Calculated properties

AlScLa2O6 in #14, N_O center, 4e site, x = 0.33, y = 0.23, z = 0.04, in the growth limit that most favours the defect by r2SCAN with HSE06 band edges (remark: further charges may be stable) -> formation energy with Fermi level at valence band top (charge +3) -2.04 eV, formation energy with Fermi level at valence band top (charge 0) 2.04 eV, formation energy with Fermi level at valence band top (charge -1) 4.14 eV
GaNiTi in #189 by DFT-r2SCAN -> density 7.18 g/cm³
NpRbSeS in #160 by DFT-HSE06 -> calculated band gap 1.55 eV
ordered Mg0.5Zn0.5S in #33 by DFT-r2SCAN -> percent change of axes for 1 percent of volume (a) 0.33, percent change of axes for 1 percent of volume (b) 0.34, percent change of axes for 1 percent of volume (c) 0.33
GaCoMn(001) slab in #107 by DFT-r2SCAN -> surface energy 1.53 J/m²
La2Mg3Ru2 in C2/m by DFT-r2SCAN -> plasma frequency 2.73 eV, rms Fermi velocity 3.74 ×10⁵ m/s, resistivity times mean free path 27.4 ×10⁻¹⁶ Ω m², lowest plasma frequency 2.18 eV, highest plasma frequency 3.04 eV, resistivity times mean free path along best axis 22.7 ×10⁻¹⁶ Ω m²
Li2HgZnF6 in R3 by DFT-r2SCAN -> electron density of states mass 0.56 m_e, effective density of conduction states at 300 K 1e+19 per cm³, distance to the next conduction band 4.90 eV, hole mass 5.7 m_e, hole density of states mass 14 m_e, effective density of valence states at 300 K 1.3e+21 per cm³
C18H14F4I2N2S2 in P-1 by r2SCAN+rVV10 -> nearest neighbours (C–H) 1.08 Å, nearest neighbours (C–N) 1.30 Å, nearest neighbours (C–F) 1.35 Å, nearest neighbours (C–C) 1.38 Å, nearest neighbours (C–S) 1.73 Å, nearest neighbours (C–I) 2.19 Å
Au2P3 in #12, free holes by r2SCAN+SOC (remark: The undoped crystal's own electrons and holes change the coefficient by 10 μV/K or more up to 10²⁰ per cm³ at 300 K, up to 10²⁰ at 600 K and up to 10²⁰ at 900 K, and the second set's often at heavier doping and lower temperature too. Those values hang on the overlap, and on giving electrons and holes the same relaxation time. r2SCAN can close a real gap. HSE06 gives these bands no gap) -> Seebeck coefficient at 600 K (doping 1e+18 per cm³) 13 μV/K, Seebeck coefficient at 600 K (doping 1e+19 per cm³) 18 μV/K, Seebeck coefficient at 600 K (doping 1e+20 per cm³) 55 μV/K, Seebeck coefficient at 600 K (doping 1e+21 per cm³) 46 μV/K
C17H15BrO3 in #2 by r2SCAN+rVV10 -> hole mass (along a) 3.6 m_e, hole mass (at 6° from b) 40 m_e
Na2C2 in #142 by DFT-r2SCAN -> mean Bader basin volume (Na) 10.0 Å³, mean Bader basin volume (C) 24.9 Å³
Ba3SnO5 in I4/mcm, electrons by HSE06+SOC -> highest power factor over relaxation time (300 K) 2.7 ×10¹⁰ W/(m K² s), highest power factor over relaxation time (600 K) 7.4 ×10¹⁰ W/(m K² s), highest power factor over relaxation time (900 K) 13 ×10¹⁰ W/(m K² s)
petedunnite (ZnCaSi2O6) in #15, electron transport by r2SCAN+SOC -> highest power factor over relaxation time (300 K) 2.7 ×10¹⁰ W/(m K² s), highest power factor over relaxation time (600 K) 7.5 ×10¹⁰ W/(m K² s), highest power factor over relaxation time (900 K) 13 ×10¹⁰ W/(m K² s)
CsTl2InF6 in R-3m by DFT-r2SCAN -> energy above hull 14 meV/atom, cohesive energy 3.77 eV/atom, density 5.50 g/cm³, formation energy with spin-orbit coupling -2.484 eV/atom
BaBi2HfO6 in R3 by MACE-MPA-0 (machine-learned potential) -> volume 16.8 Å³ per atom
Pt2K2Ge in #71 by DFT-r2SCAN -> formation energy -0.37 eV per atom
V6CrRu in Pm-3 by DFT-r2SCAN -> volume 13.2 Å³ per atom
Ni2Mo3O8 in P63mc by r2SCAN+U -> volume 10.9 Å³ per atom
CuMn2GeS4 in I-42m by DFT-r2SCAN -> mean on site force constant (Cu) 55 N/m, mean on site force constant (Mn) 106 N/m, mean on site force constant (Ge) 140 N/m, mean on site force constant (S) 109 N/m
Zn2Co2Ge in #164 by SevenNet-0 (machine-learned potential) -> shear modulus (Hill average) 38.28 GPa, Young's modulus (Hill average) 102.9 GPa, elastic constant C11 171.9 GPa, elastic constant C12 101.1 GPa, elastic constant C13 66.90 GPa, elastic constant C33 175.9 GPa
InBi3Ag4S8 in #166 by DFT-r2SCAN -> mean Bader basin volume (Ag) 18.8 Å³, mean Bader basin volume (Bi) 21.4 Å³, mean Bader basin volume (In) 16.0 Å³, mean Bader basin volume (S) 23.9 Å³
Y11Sn10 in I4/mmm, (110) surface, ending in half a plane of Sn over 2 Sn and YSn2 by DFT-r2SCAN -> work function 4.29 eV
NbS2Cl2 in C2/m by r2SCAN+rVV10 -> highest phonon frequency 601 cm-1, mean phonon frequency 244 cm-1, Debye temperature of the mean phonon frequency 468 K, widest phonon gap 215 cm-1, zero point energy 45.4 meV/atom, isochoric specific heat at 298 K 0.479 J/(g K)
ordered Ba0.5Ca0.5Zn in #160 by DFT-HSE06 (remark: without LO-TO splitting) -> highest zone-center phonon frequency 152 cm⁻¹
YZnAsO in P4/nmm by DFT-r2SCAN -> electron density of states mass 1.7 m_e, effective density of conduction states at 300 K 5.7e+19 per cm³, distance to the next conduction band 0.00 eV, hole mass 0.40 m_e, hole density of states mass 2.8 m_e, effective density of valence states at 300 K 1.2e+20 per cm³
Al2Te3 in #109, +2.4% uniaxial deformation along [110] by DFT-HSE06 -> calculated band gap 2.42 eV [experimental value: unstrained Al2Te3 (phase not stated): band gap 2.4 eV]
Pt5NiMn4 in #47 by DFT-r2SCAN -> resistivity times mean free path along worst axis 32.8 ×10⁻¹⁶ Ω m²
Os2NiSr3O9 in #164 by DFT-HSE06 -> calculated band gap 2.40 eV
SnTiO3 in #87 by r2SCAN+rVV10 shifted to the HSE06 gap -> refractive index at long wavelengths 2.36, electronic permittivity 5.56, refractive index at 589 nm 2.52, birefringence at long wavelengths 0.060, birefringence at 589 nm 0.035, onset of direct absorption at 1 per μm 2.95 eV
LiCuZrTe3 in Pnma, (100) surface by DFT-r2SCAN -> work function 3.82 eV
amorphous Fe73B14Si13 by DFT-r2SCAN (remark: a learned potential made the glass; this method failed its lab check) -> vibrational thermal conductivity at 300 K 0.89 W/(m K)
Y3P2S in P-3m1 by DFT-r2SCAN -> width of hyperbolic range 0.00 eV, mean interband ε2 from 800 to 2500 nm 3.3